DFT results

| Crystal | Space group | Theory | Remark | Result |
|---|---|---|---|---|
| BiAuO4 | I-4, tetragonal | DFT-PBEsol | - | conventional cell volume (12 atoms) 191.0 Å³; volume per atom 15.91 Å³ |
| InPt2Np2 | P4/mbm, tetragonal | DFT-PBE | - | volume of the conventional unit cell (Z = 2) 224.7 Å³ |
| Sn2PtY | P4/nmm, tetragonal | DFT-r2SCAN | - | cell volume (8 atoms) 187.7 Å³; volume per atom 23.46 Å³ |
| Ga2SrP2 | P63/mmc, hexagonal | DFT-PBE | - | cell volume 229.0 Å³; number of formula units Z 2 |
| CoMnFe2Sr2Si4 | C222, orthorhombic | DFT-PBEsol | - | conventional cell volume (20 atoms) 326.0 Å³ |
| ScAl2N3 | I-4m2 | DFT (LDA) | - | cell volume 135.9 Å³; number of atoms in the cell 12 |
| GaBAs2 | P-4m2 | DFT-r2SCAN | - | cell volume 72.15 Å³; number of atoms in the cell 4; volume per atom 18.04 Å³ |
| Ba15Sc16Ir4O45 | C2/m | HSEsol | - | unit cell volume 2190 Å³; number of atoms in the cell 160 |
| MgZnF4 | Cmmm | PET-OMAD-S (machine-learned potential) | - | unit cell volume 135.9 Å³; number of formula units Z 2 |
| TiS (titanium monosulfide) | P63/mmc, hexagonal | DFT-r2SCAN | - | unit cell volume (Z = 2) 59.64 Å³ |
| MoHfSe5 | I4mm, tetragonal | DFT-PBEsol | - | unit-cell volume (Z = 2) 552.8 Å³; volume per atom 39.49 Å³ |
| Cu3GdBa2O6 | P4/mmm, tetragonal | r²SCAN+U | - | conventional cell volume 178.0 Å³; number of atoms in the cell 12; volume per atom 14.83 Å³ |
| RbLiSiF6 | P312 | DFT-HSE06 | - | conventional cell volume 133.9 Å³; number of atoms in the cell 9 |
| ZrInSbO6 | P6322, hexagonal | r²SCAN+rVV10 | - | volume of the conventional unit cell (18 atoms) 223.4 Å³ |
| ZnCdO2 | I-42d, tetragonal | PET-OMat-S (machine-learned potential) | - | volume of the conventional unit cell 232.4 Å³; number of formula units Z 4 |
| ScMn2Zn4 | I4/mmm | DFT-PBEsol | not the ground state; doubtful: two programs disagree under PBEsol | unit cell volume 199.4 Å³; number of atoms in the cell 14 |
| L12 Pt3Co | - | DFT-r2SCAN | - | unit cell volume 57.98 Å³; number of atoms in the cell 4 |
| RuBi2Y9Se6 | R-3, rhombohedral | r²SCAN+rVV10 | - | unit cell volume (hexagonal axes) 1380 Å³; number of atoms in the cell 54 |
| CaAu4P2 | Cmmm | DFT-r2SCAN | - | volume of the conventional unit cell (14 atoms) 257.3 Å³ |
| ScC (scandium monocarbide) | Pnma, orthorhombic | DFT-r2SCAN | - | volume of the conventional unit cell 198.9 Å³; number of atoms in the cell 16; volume per atom 12.43 Å³ |
| In2O (indium suboxide) | P21/m, monoclinic | DFT-r2SCAN | - | unit-cell volume (Z = 2) 122.8 Å³ |
| Cd6Se5S | P31m, trigonal | PBEsol+D3 | - | volume of the unit cell (Z = 1) 323.7 Å³ |
| cubic rubidium manganese trichloride | - | DFT-r2SCAN | - | unit cell volume (Z = 1) 127.4 Å³ |
| LiGaS2 (lithium thiogallate) | Pca21, orthorhombic | r²SCANh | - | volume of the unit cell (Z = 8) 638.1 Å³ |